{"compound": "PbTe2", "space_group": "I4/mcm", "method": "rMS-RPBEl", "cell volume V [Å³]": 402.7, "number of atoms in the cell": 12}
{"compound": "Mg2PBr", "space_group": "R3m", "method": "LDA", "cell volume V (hexagonal axes, Z = 3) [Å³]": 310.5, "volume per atom [Å³]": 25.88}
{"compound": "Si2CGe", "space_group": "Fmm2", "method": "r²SCAN", "cell volume V [Å³]": 261.7, "number of formula units Z": 4, "volume per atom [Å³]": 16.36}
{"compound": "Mg6WSeO12", "space_group": "R-3", "method": "PET-OMAD-S (machine-learned potential)", "cell volume V (hexagonal axes, Z = 3) [Å³]": 632.8}
{"compound": "CuZnPS4", "space_group": "I-4", "method": "r²SCAN", "cell volume V (Z = 2) [Å³]": 265.2}
{"compound": "SnZn4S3Se2", "space_group": "Imm2", "method": "optPBE-vdW", "cell volume V [Å³]": 483.3, "number of atoms in the cell": 20}
{"compound": "griceite (lithium fluoride)", "method": "r²SCAN", "cell volume V [Å³]": 63.39, "number of atoms in the cell": 8}
{"compound": "TlAgTe", "space_group": "P-6m2", "method": "GGA-PBEsol", "cell volume V (Z = 1) [Å³]": 87.25}
{"compound": "ZrSn2Te6", "space_group": "C2/m", "method": "r2SCAN+D3(BJ)", "remark": "doubtful: it relaxed to a cell whose proportions differ from the given one's by over 8%", "cell volume V (Z = 2) [Å³]": 581.8, "volume per atom [Å³]": 32.32}
{"compound": "SrCaCu2O4", "space_group": "P4/mmm", "method": "GGA-PBE", "cell volume V [Å³]": 103.1, "number of formula units Z": 1}
{"compound": "GeO2 (germanium oxide)", "space_group": "I-42d", "method": "r²SCAN", "cell volume V (12 atoms) [Å³]": 192.2}
{"compound": "YFe10Si2", "space_group": "C2/m", "method": "r²SCAN", "cell volume V [Å³]": 335.9, "number of atoms in the cell": 26}
{"compound": "wurtzite indium mononitride", "method": "GGA-PBEsol", "cell volume V [Å³]": 61.59, "number of atoms in the cell": 4}
{"compound": "Au3In4Sb2", "space_group": "Immm", "method": "GGA-PBEsol", "cell volume V (18 atoms) [Å³]": 435.2}
{"compound": "Li5NCl2", "space_group": "R-3m", "method": "optB88-vdW", "cell volume V (hexagonal axes) [Å³]": 335.3, "number of formula units Z": 3}
{"compound": "Li2SnSe3", "space_group": "Cc", "method": "r²SCAN", "cell volume V (Z = 4) [Å³]": 617.8}
{"compound": "La2Au6Zn", "space_group": "P-3m1", "method": "r2SCAN+rVV10+SOC", "cell volume V (Z = 1) [Å³]": 189.2, "volume per atom [Å³]": 21.02}
{"compound": "Mn2OsSn", "space_group": "F-43m", "method": "PET-OMat-S (machine-learned potential)", "cell volume V (16 atoms) [Å³]": 239.2}
{"compound": "Ni4BeSi7", "space_group": "P-43m", "method": "r²SCAN", "cell volume V (Z = 1) [Å³]": 150.7}
{"compound": "CdIn2S4", "space_group": "Fd-3m", "method": "GGA-PBEsol", "cell volume V (Z = 8) [Å³]": 1277, "volume per atom [Å³]": 22.81}
{"compound": "Cd4ZnS3Se2", "space_group": "Imm2", "method": "Stillinger-Weber (force field)", "cell volume V [Å³]": 496.3, "number of formula units Z": 2}
{"compound": "Fe4CoZn4", "space_group": "I4/mmm", "method": "r²SCAN", "cell volume V (Z = 2) [Å³]": 223.6, "volume per atom [Å³]": 12.42}
{"compound": "InSnTe2", "space_group": "P4/mmm", "method": "mBEEF", "cell volume V (Z = 1) [Å³]": 122.9}
{"compound": "benitoite-type BaTiSi3O9", "method": "optB88-vdW", "cell volume V [Å³]": 380.0, "number of atoms in the cell": 28}
{"compound": "CaSc2Se4", "space_group": "R-3m", "method": "r2SCAN+rVV10", "cell volume V (hexagonal axes) [Å³]": 516.0, "number of formula units Z": 3}
{"compound": "NaLiTiTeO6", "space_group": "R3", "method": "r²SCAN", "cell volume V (hexagonal axes) [Å³]": 352.3, "number of atoms in the cell": 30}
{"compound": "Bi2S2Se", "space_group": "R3m", "method": "vdW-DF", "cell volume V (hexagonal axes) [Å³]": 455.2, "number of formula units Z": 3, "volume per atom [Å³]": 30.35}
{"compound": "Ni8Rh15ZrO32", "space_group": "P1", "method": "r2SCAN+U", "cell volume V (56 atoms) [Å³]": 620.5}
{"compound": "SnO2 (tin(IV) oxide)", "space_group": "I-42d", "method": "r²SCAN", "cell volume V [Å³]": 268.3, "number of formula units Z": 4}
{"compound": "PdNi2Si4", "space_group": "R-3m", "method": "GFN1-xTB (tight binding)", "cell volume V (hexagonal axes, Z = 3) [Å³]": 322.3}
{"compound": "Pt5In", "space_group": "C2/m", "method": "r²SCAN", "cell volume V [Å³]": 190.9, "number of formula units Z": 2}
{"compound": "Fe2Ni9Sb", "space_group": "P4/mmm", "method": "r²SCAN", "cell volume V (Z = 1) [Å³]": 137.5, "volume per atom [Å³]": 11.46}